{"formula": "PdGeF6(10-11) slab", "sg": "R-3", "case": "half a layer of Pd termination above F", "xc": "r2SCAN meta-GGA", "surface formation energy [J m-2]": 0.67}
{"formula": "IrRhCsSb2", "sg": "I-4m2", "xc": "r2SCAN+rVV10", "Drude plasma energy ħΩ_p [eV]": 3.11, "r.m.s. Fermi speed [×10⁵ m/s]": 6.05, "bulk resistivity × electron mean free path [×10⁻¹⁶ Ω m²]": 31.2, "minimum plasma energy ħω_p [eV]": 1.70, "max. plasma freq. [eV]": 3.61, "best-axis ρλ [×10⁻¹⁶ Ω m²]": 23.0}